MnNi5 [No. 12] by r²SCAN => magnetic moment 6.87 μB per formula unit
CoIr6B3 [P21/m] by r²SCAN => magnetic moment 2.38 μB per formula unit
LiTi2O4 [No. 74] by r²SCAN+U => magnetic moment 0.00 μB per formula unit
Zr4CoP [No. 97] by r²SCAN => magnetic moment 0.00 μB per formula unit
Lu4N2Se3 [No. 12] by rev-vdW-DF2 => magnetic moment 0.00 μB per formula unit
Re4Tc4OsGe [Amm2] by r²SCAN => magnetic moment 0.00 μB per formula unit
K2TiSe3 [No. 36] by GGA-PBE => magnetic moment 0.00 μB per formula unit
Gd2ZrO5 [No. 63] by HSE => magnetic moment 0.00 μB per formula unit